Calculated properties

r2SCAN+rVV10 gives AuI2Cl in P2_1/m a magnetic moment per formula unit of 0.00 μB.
DFT-LDA predicts that rutile VO2 in P4_2/mnm has a magnetic moment per formula unit of 0.99 μB.
HSE predicts that NiNbO3 in R-3c (remark: another spin order may be lower) has a magnetic moment per formula unit of 1.0 μB.
r2SCAN+rVV10 gives Ag3Ti3I14 in P1 (remark: the magnetic order is undecided) a magnetic moment per formula unit of 1.0 μB.
r²SCAN gives VFe2Pd2Pt4 in Cm (remark: doubtful; another spin order may be lower) a magnetic moment per formula unit of 6.09 μB.
r2SCAN+rVV10 gives K5As2O4(N3)3 in Cm a magnetic moment per formula unit of 0.00 μB.
r²SCAN gives Sc7Ni2S2 in Imm2 a magnetic moment per formula unit of 0.59 μB.
HSE gives vacancy-ordered double perovskite Rb2PtCl6 in Fm-3m a magnetic moment per formula unit of 0.00 μB.